## S2Br2 (#41)
r2SCAN+rVV10 results
magnitude of CQ(Br): 545 MHz
highest NQR transition frequency for Br: 273 MHz